Calculated properties

PBEsol predicts that PrTiGe (P4/nmm) has a volume of the conventional unit cell (6 atoms) of 126.8 Å³ and a volume per atom of 21.13 Å³.
PBEsol predicts that SrMg4Ag2 (P4_2/mnm) has a cell volume (Z = 2) of 326.0 Å³.
rev-vdW-DF2 predicts that lead sulfide (PbS) (P6_3mc) has a cell volume V (Z = 2) of 108.1 Å³.
PBE predicts that Co6Cd4B (P6_3/mmc) has a unit-cell volume of 323.2 Å³ and a number of atoms in the cell of 22.
PBEsol gives Ba2CaPbGe4O12 (I4/mmm) a unit cell volume of 459.7 Å³ and a number of formula units Z of 2.
PBEsol predicts that Pd4Sn2BiSb (F222) has a conventional cell volume (Z = 4) of 657.1 Å³.
LDA gives copper scandium oxide (CuScO2) (R-3m) a unit cell volume (hexagonal axes) of 121.0 Å³, a number of formula units Z of 3 and a volume per atom of 10.08 Å³.
PBEsol predicts that Ga7NAs6 (R3) has a volume of the unit cell (hexagonal axes) of 863.5 Å³ and a number of formula units Z of 3.
r²SCAN predicts that lanthanum oxyselenide (La2O2Se) (P-3m1) has a conventional cell volume (Z = 1) of 104.0 Å³.
MACE-MPA-0 (machine-learned potential) gives Nd2ZnTiO6 (P4/mmm) a unit cell volume (Z = 1) of 122.2 Å³.
HSE06 predicts that Mo2Cr3Fe (R-3m) has a volume of the unit cell (hexagonal axes, 18 atoms) of 222.5 Å³ and a volume per atom of 12.36 Å³.
r2SCAN+D3(BJ) predicts that C2H9N11O8 (C2/c) has a unit cell volume (Z = 4) of 1077 Å³.